DFT results

Task: estimate the PBEsol result for BeO (space group P4_2/mnm).
Answer: lattice parameter a 4.614 Å, c 2.690 Å, mass density 2.901 g/cc, mean nearest-neighbour distance 1.618 Å and smallest separation between any beryllium atom and another atom 1.618 Å
When it is measured, a = 4.75, c = 2.74 Å (β, high-temperature phase, prepared at 2100 C, X-ray diffraction) and the density is 2.69 g/cm³ (β, tetragonal, theoretical density, high-temperature phase).